r²SCAN+rVV10 run on cubic tin(IV) oxide (Pa-3) finished: D_calc = 7.60 g/cc, decomposition energy (negative if stable) = 83 meV atom⁻¹, energy of cohesion = 4.92 eV/atom; vs expt.: SnO2 (P42/mnm): density = 6.99 g/cm³; SnO2 (rutile, P42/mnm): cohesive energy = 330 kcal/mol
r²SCAN with HSE06 band edges run on AgZnPS4 (Pna21), sulfur antisite on the zinc site finished: number of unpaired electrons in the +2 charge state = 0.00, number of unpaired electrons in the +1 charge state = 1, number of unpaired electrons in the 0 charge state = 0.00, number of unpaired electrons in the -1 charge state = 1, number of unpaired electrons in the -2 charge state = 0.00
r²SCAN+rVV10 run on Ba3Ca3As4P2 (P-62m) finished: bulk elastic modulus = 45 GPa
DFT-r2SCAN run on amorphous N39Si37H24 at 2.802 g/cm³ (remark: a learned potential made the glass) finished: dielectric constant κ (static) = 8.007